BiCuSe2 [Pnma], electrons by HSE06 + spin-orbit coupling => Seebeck coefficient α for a doping density of 1e+18/cm³ at 600 K -665 μV/K, Seebeck coefficient α for a doping density of 1e+19/cm³ at 600 K -482 μV/K, Seebeck coefficient α for a doping density of 1e+20/cm³ at 600 K -293 μV/K, Seebeck coefficient α for a doping density of 1e+21/cm³ at 600 K -126 μV/K